Compound & Symmetry & Method & Result \\
\hline
HoZn2 & Imma & PBE & unit cell volume (Z = 4) 238.0 Å³ \\
Cu$_{2}$AuHg$_{5}$ & #139 & r2SCAN+SOC & unit cell volume 297.0 Å³; number of atoms in the cell 16 \\
ZnCdMg$_{6}$Se$_{8}$ & #65 & CHGNet 0.3.0 (machine-learned potential) & unit cell volume 671.8 Å³; number of formula units Z 2; volume per atom 20.99 Å³ \\
IrCoPt$_{2}$Si$_{4}$ & #6 & PBE & unit cell volume 113.8 Å³; number of formula units Z 1 \\
SrPb$_{2}$S$_{3}$ & #164 & LDA & unit cell volume (Z = 1) 152.9 Å³ \\
A15 trimolybdenum silicide & #223 & PET-OMAD-S (machine-learned potential) & unit cell volume 114.8 Å³; number of formula units Z 2 \\
MnBaSb$_{2}$ & #139 & PBEsol & unit cell volume 460.2 Å³; number of formula units Z 4 \\
Cu2InScO4 & P2/m & PBE & unit cell volume 110.7 Å³; number of formula units Z 1 \\
Y$_{3}$CaLi$_{2}$S$_{6}$ & #12 & r2SCAN-L & unit cell volume (Z = 2) 496.4 Å³ \\
Zn$_{2}$Mg$_{4}$Te$_{3}$S$_{3}$ & #1 & r2SCAN & unit cell volume 315.5 Å³; number of atoms in the cell 12; volume per atom 26.29 Å³ \\
MnCrS2 & R-3m & r2SCAN & unit cell volume (hexagonal axes) 200.8 Å³; number of formula units Z 3; volume per atom 16.73 Å³ \\
NbHf$_{7}$KC$_{2}$N$_{8}$ & #6 & r2SCAN & unit cell volume 263.5 Å³; number of formula units Z 1 \\